DD-r²SCANH with spin-orbit coupling predicts that InPaO4 (#60) has an excess of the least direct gap over the band gap by DD-r2SCANH of 0.04 eV. DD-r²SCANH with spin-orbit coupling gives CsLu2Cu3Se5 (#63) an excess of the least direct gap over the band gap by DD-r2SCANH of 0.18 eV. DD-r²SCANH with spin-orbit coupling predicts that Mg2Ge3O8 (#12) has an excess of the least direct gap over the band gap by DD-r2SCANH of 0.26 eV. DD-r²SCANH with spin-orbit coupling predicts that CdGa4ON4 (#156) has an excess of the least direct gap over the band gap by DD-r2SCANH of 0.00 eV. DD-r²SCANH with spin-orbit coupling predicts that AgHgSBr (#51) has an excess of the least direct gap over the band gap by DD-r2SCANH of 0.30 eV. DD-r²SCANH with spin-orbit coupling gives RaSrTi2O6 (#123) an excess of the least direct gap over the band gap by DD-r2SCANH of 0.00 eV. DD-r²SCANH with spin-orbit coupling predicts that Ba2GeAs2 (P21/c) has an excess of the least direct gap over the band gap by DD-r2SCANH of 0.24 eV. DD-r²SCANH with spin-orbit coupling predicts that Tl2Ti2O7 (C2/m) has an excess of the least direct gap over the band gap by DD-r2SCANH of 0.09 eV. DD-r²SCANH with spin-orbit coupling predicts that LuScAl2O6 (#26) has an excess of the least direct gap over the band gap by DD-r2SCANH of 0.20 eV. DD-r²SCANH gives MgCN2 (#166) an excess of the least direct gap over the band gap by DD-r2SCANH of 0.78 eV. DD-r²SCANH with spin-orbit coupling gives monoclinic In2Ge2O7 an excess of the least direct gap over the band gap by DD-r2SCANH of 0.03 eV.